Computed values

According to r2SCAN+rVV10, SiSeF₈ (#143) has a formation energy of -2.63 eV/atom.

According to r2SCAN+rVV10, HgLiO (#12) has a formation energy of -1.12 eV/atom.

According to r2SCAN+rVV10, RhO(OH) (rhodium oxyhydroxide) (#11) (spin-paired calculation) has a formation energy of -1.00 eV/atom.

At the r²SCAN level, MgRu (P63/mmc) shows a formation energy of 0.11 eV/atom.

At the r²SCAN level, PtMgO₃ (#161) shows a formation energy of -1.57 eV/atom.

At the r²SCAN level, CoMn₅ (#65) shows a formation energy of -0.06 eV/atom.

According to r²SCAN, Ga₃Ni₁₂Hf (#123) has a formation energy of -0.33 eV/atom.

At the LDA level, ordered AlP₀.₂₅As₀.₂₅Sb₀.₅ (#38) (remark: doubtful: it includes the strain energy of another functional's geometry) shows a formation energy of -0.29 eV/atom.

At the r²SCAN level, WTa₅As₂ (#123) (spin-paired calculation) shows a formation energy of -0.14 eV/atom.

According to r2SCAN+rVV10, UThCs₂S₆ (#225) has a formation energy of -1.74 eV/atom.

At the MS0 level, ordered Mg₀.₅Zn₀.₅Se₀.₇₅Te₀.₂₅ (#8) (remark: doubtful: it includes the strain energy of another functional's geometry) shows a formation energy of -0.76 eV/atom.

At the r²SCAN level, AlLaCa₂ (#99) shows a formation energy of -0.15 eV/atom.

According to PBEsol, CuNiPtZr (#47) has a formation energy of -0.47 eV/atom.

At the r2SCAN+rVV10 level, Ag₄Se (#2) shows a formation energy of 0.01 eV/atom.

According to LDA, Pb5Ge3O11 (P3) has a formation energy of -1.64 eV/atom.

At the r2SCAN+SOC level, AlAg₆Zr (#123) shows a formation energy of 0.00 eV/atom.